{"formula": "spinel magnesium scandium selenide", "sg": "Fd-3m, cubic", "xc": "r²SCAN+rVV10", "calculated density [g/cm3]": 4.14, "energy above the lowest-energy combination of other phases [meV per atom]": 1, "cohesive energy [eV/atom]": 4.84}
{"formula": "orthorhombic Mn6Si5", "sg": "Ibam, orthorhombic", "xc": "r2SCAN", "calculated density [g/cm3]": 5.76, "energy above the lowest-energy combination of other phases [meV per atom]": 8, "cohesive energy [eV/atom]": 4.22, "total density of states (TDOS) at E_F [per eV per atom]": 0.31}
{"formula": "triclinic CaCeMoO6", "sg": "P-1, triclinic", "xc": "r²SCAN+U", "calculated density [g/cm3]": 5.30, "energy above the lowest-energy combination of other phases [meV per atom]": 96}
{"formula": "rhombohedral K4Ta3NbO12", "sg": "R-3m, rhombohedral", "xc": "r2SCAN", "calculated density [g/cm3]": 5.52, "energy above the lowest-energy combination of other phases [meV per atom]": 51, "cohesive energy [eV/atom]": 6.23}
{"formula": "Cu3AsS4", "sg": "Pmn21", "xc": "r2SCAN", "calculated density [g/cm3]": 4.52, "cohesive energy [eV/atom]": 3.58, "experiment": "density = 4.4 g/cm³ (enargite, specific gravity)"}
{"formula": "stannite Cu2CdSnS4", "sg": "I-42m", "xc": "r2SCAN", "calculated density [g/cm3]": 4.76, "energy above the lowest-energy combination of other phases [meV per atom]": 4, "cohesive energy [eV/atom]": 3.52, "experiment": "density = 4.766 g/cm³ (tetragonal, X-ray density)"}
{"formula": "orthorhombic BaSmAuSe3", "sg": "Cmcm, orthorhombic", "xc": "PBE", "calculated density [g/cm3]": 7.16, "energy above the lowest-energy combination of other phases [meV per atom]": 4}
{"formula": "orthorhombic Ag2EuSiSe4", "sg": "I222, orthorhombic", "xc": "r²SCAN+rVV10", "calculated density [g/cm3]": 6.13, "energy above the lowest-energy combination of other phases [meV per atom]": 1, "cohesive energy [eV/atom]": 3.88}